Formula  Symmetry  System  Method  Remark  Result  experiment
Sn3Ni4MgLa2  P-4m2  -  DFT-r2SCAN  -  theoretical SOC-corrected band gap 0.00 eV  -
Zr0.375Hf0.625O2  P21/c  random alloy  DFT-HSE06  -  theoretical SOC-corrected band gap 5.41 eV; theoretical direct band gap 5.48 eV; theoretical E_g bowing factor 0.40 eV  -
Hg6As2BrCl2  P-1  -  r2SCAN+rVV10  -  theoretical SOC-corrected band gap 0.00 eV  -
Pt5PdTe12  C2/m  -  DFT-HSE06  -  theoretical SOC-corrected band gap 0.00 eV  -
La4SnSe3  I4/mmm  -  DFT-HSE06  -  theoretical SOC-corrected band gap 0.00 eV  -
Sn0.25Pb0.75O  P4/nmm  random solid solution  DFT-HSE06  -  theoretical SOC-corrected band gap 1.19 eV; smallest direct gap among the calculated k-points 2.78 eV  -
Nb5Sb4  I4/m  -  DFT-r2SCAN  -  theoretical SOC-corrected band gap 0.00 eV  band gap 0 eV (a metal, no gap)
Zn4Au8Y  I4/mmm  -  DFT-r2SCAN  -  theoretical SOC-corrected band gap 0.00 eV  -
AgSbTe2  R-3m  -  DFT-HSE06  -  theoretical SOC-corrected band gap 0.00 eV  AgSbTe2 (rocksalt, Fm-3m): band gap 0.01 eV
AlHfRu2  P4/mmm  -  DFT-r2SCAN  -  theoretical SOC-corrected band gap 0.00 eV  -
ZnSnP1.792As0.208  I-42d  random solid solution  DFT-HSE06  -  theoretical SOC-corrected band gap 1.59 eV; theoretical E_g bowing factor 0.10 eV  -
Cu3Pt4Fe2  C2/m  -  DFT-r2SCAN  -  theoretical SOC-corrected band gap 0.00 eV  -
SnLa6As4  Cmcm  -  r2SCAN+rVV10  -  theoretical SOC-corrected band gap 0.00 eV  -
NbPdNiTe3  P2_1/m  -  DFT-HSE06  -  theoretical SOC-corrected band gap 0.00 eV  -
Ba2Pd6SbAs  R-3m  -  DFT-r2SCAN  -  theoretical SOC-corrected band gap 0.00 eV  -
Am3NaI8  R-3m  -  r2SCAN+rVV10  -  theoretical SOC-corrected band gap 0.00 eV  -
Pb3TlS4  Pmmm  -  r2SCAN+rVV10  -  theoretical SOC-corrected band gap 0.00 eV  -
Hg2GaBr  P21/m  -  DFT-HSE06  -  theoretical SOC-corrected band gap 0.00 eV  -
Pd5Zr2Hf  Pbam  -  DFT-r2SCAN  -  theoretical SOC-corrected band gap 0.00 eV  -
AuCa2Ge  P4/mmm  -  DFT-r2SCAN  -  theoretical SOC-corrected band gap 0.00 eV  -
NaSbPo2  C2/c  -  r2SCAN+rVV10  -  theoretical SOC-corrected band gap 0.00 eV  -
OsAmBa2O6  Fm-3m  -  DFT-r2SCAN  -  theoretical SOC-corrected band gap 0.00 eV  -
AlPt5Mg4  P4/mmm  -  DFT-r2SCAN  -  theoretical SOC-corrected band gap 0.00 eV  -
ordered Ba0.5Sr1.5ErNbO6  Cm  -  DFT-HSE06  4f levels left out  theoretical SOC-corrected band gap 4.76 eV  -
Sc4GeTe2S  P2/m  -  DFT-HSE06  -  theoretical SOC-corrected band gap 0.00 eV  -
Nb2AuAgSe4  P-3m1  -  DFT-HSE06  -  theoretical SOC-corrected band gap 0.00 eV  -
La3Au2Ga4  C2/m  -  DFT-r2SCAN  -  theoretical SOC-corrected band gap 0.00 eV  -
ordered HfGa0.5Al2.5  Pbam  -  DFT-r2SCAN  -  theoretical SOC-corrected band gap 0.00 eV  -
In4RhYb  Pmma  -  DFT-r2SCAN  -  theoretical SOC-corrected band gap 0.00 eV  -
ZnAu2Ag3  Cmmm  -  DFT-r2SCAN  -  theoretical SOC-corrected band gap 0.00 eV  -
Pu7SiCl12  R-3  -  r2SCAN+U  -  theoretical SOC-corrected band gap 0.00 eV  -
Nb3WMo6  P21/m  -  DFT-r2SCAN  -  theoretical SOC-corrected band gap 0.00 eV  -